VMnIr6 (space group P-6m2); r2SCAN meta-GGA; elastic tensor component C11: 572 GPa; elastic tensor component C12: 190 GPa; elastic tensor component C13: 179 GPa; elastic tensor component C33: 601 GPa; elastic tensor component C44: 124 GPa
orthorhombic GaPd5 (space group Pmmn, orthorhombic); HSE06 hybrid DFT; ΔHf: -0.44 eV/atom
monoclinic Sn2Mg2As3P (space group C2, monoclinic), antimony-for-tin substitution (SbSn); r²SCAN+rVV10 with HSE06 band edges; charge-state transition level (+/0) referenced to the VBM: 1.21 eV; charge-state transition level (+/0) under the CBM: 0.28 eV
Cu2HfTe3 (space group C2/m), interstitial Cu; r²SCAN with HSE06 band edges; charge-state transition level (+/0) referenced to the VBM: 0.49 eV; charge-state transition level (+/0) under the CBM: 0.06 eV
MgSnSi2O6, sheet; r2SCAN meta-GGA (remark: doubtful: it includes the strain energy of another functional's geometry); ΔHf: -2.54 eV/atom
monoclinic InMnAgTe3 (space group Cm, monoclinic); r²SCAN+rVV10; average volume per atom: 32.5 Å3/atom
triclinic C32H30Cl4N4O4 (space group P-1, triclinic); HSE06 hybrid DFT; calculated minimum direct energy gap: 4.95 eV; calculated band gap with SOC: 4.73 eV
Al–La–Ba–O–N glass (31.8 at.% Al, 6.7 at.% La, 6.3 at.% Ba, 37.5 at.% O and 17.7 at.% N); r²SCAN+rVV10 (remark: a learned potential made the glass); minimum thermal conductivity at 300 K (Cahill-Pohl model): 1.0 W/m-K; glass-limit thermal conductivity from Cahill's formula for T ≫ ΘD: 1.2 W/m-K; longitudinal elastic wave speed: 5.99 km/s; shear wave speed: 3.25 km/s
rhombohedral BiCe3Rb4Te8 (space group R-3m, rhombohedral); r²SCAN+rVV10; local magnetic moment on Ce: 1.04 μ_B
cubic ZnRh2Ta (space group Fm-3m, cubic); r2SCAN meta-GGA; bare Drude plasma energy: 3.87 eV; energy of the lowest plasmon mode: 15.91 eV; solar absorptance αs (opaque): 50 %; VLT (10 nm film): 32 %; mean imaginary dielectric constant ε₂ due to interband transitions at wavelengths of 800 to 2500 nm: 28
tetragonal Os2ThSi2 (space group I4/mmm, tetragonal); r2SCAN meta-GGA (remark: without LO-TO splitting); highest Γ-point phonon frequency: 396 1/cm
rhombohedral PbAg5 (space group R32, rhombohedral); HSE06 hybrid DFT (remark: without LO-TO splitting); highest Γ-point phonon frequency: 136 1/cm
Ta3N5(011)–Ir(111) interface; r²SCAN+rVV10 with HSE06 band edges; electron injection barrier: 0.48 eV
orthorhombic SrLiBS3(100) slab (space group Pnma, orthorhombic), top layer half a plane of Li, then S, from the bulk band edges; r2SCAN meta-GGA; surface IP: 5.44 eV
tetragonal CuNi2Ta (space group I4/mmm, tetragonal); r2SCAN meta-GGA; crystal density: 12.16 g/cc; average nearest-neighbor distance: 2.579 Å; unit-cell edge length a: 3.716 Å; unit cell dimension c: 7.154 Å; average distance from the Ta site to its 12 nearest neighbors: 2.595 Å
YO(NO3) (space group Pcca); r²SCAN and r²SCAN+rVV10; highest polar longitudinal optical phonon frequency: 1665 1/cm